formula; space group; functional; result; experimental value
CdGaAsS; R3m; Boltzmann equation in r²SCAN; "share of the lattice thermal conductivity that is tunnelling between modes at 300 K by the Boltzmann equation in r2SCAN 0.45 %; ratio of the best direction's lattice thermal conductivity to the worst's at 300 K by the Boltzmann equation in r2SCAN 1.21; lattice thermal conductivity in its worst direction at 300 K by the Boltzmann equation in r2SCAN 12.13 W/(m K); mean width of the phonons, as a share of their frequency, at 300 K by the Boltzmann equation in r2SCAN 0.93 %; mean lattice thermal conductivity in r2SCAN at 300 K 13.8 W/(m K)"; -
indium gallium nitride InGa₃N₄; Cm; r²SCAN+SOC; "undoped Seebeck coefficient (best conducting, 900 K) -540 μV/K; undoped Seebeck coefficient (second, 900 K) -701 μV/K; undoped Seebeck coefficient (third, 900 K) -640 μV/K"; -
MgHf2Zr3; P4/mmm; r²SCAN; "colour CIELAB (L*) 81; colour CIELAB (a*) 1; colour CIELAB (b*) 3; colour CIELAB (C*) 3"; -
yttrium aluminum germanide YAl₃Ge₃; R3̄; r²SCAN; volume 21.9 Å³/atom; -
TiV; Pm-3m; r²SCAN; bulk modulus 121 GPa; -
barium gallium nitride Ba₃GaN₃; P6₃/m; HISS; computed smallest direct gap 1.635 eV; -
chalcopyrite silver gallium ditelluride; -; r²SCAN+rVV10; "thermal expansion at 300 K (a) 11.7 ppm/K; thermal expansion at 300 K (b) 11.7 ppm/K; thermal expansion at 300 K (c) -1.2 ppm/K"; linear thermal expansion coefficient = 4.2 10⁻⁶/K, linear thermal expansion coefficient = -2.83 10⁻⁶/K (chalcopyrite, along c, 301 K, X-ray powder diffraction)
TiTeSe₄; C2/m; rVV10; energy of formation -0.50 eV/atom; -